{"formula": "AgGaOS", "sg": "#14", "xc": "r2SCAN + SOC", "remark": "The undoped crystal's own electrons and holes change the coefficient by 10 μV/K or more up to 10¹⁸ per cm³ at 900 K, and the second set's often at heavier doping and lower temperature too. Those values hang on the gap, and on giving electrons and holes the same relaxation time. r2SCAN usually makes a gap too narrow. HSE06 gives these bands a gap of 1.91 eV", "intrinsic thermopower along the most conductive direction at 900 K [μV/K]": -688, "Seebeck coefficient α without doping (second most conductive axis, T = 900 K) [μV/K]": -350, "Seebeck coefficient S of the undoped material at 900 K along the principal axis of lowest conductivity [μV/K]": -312}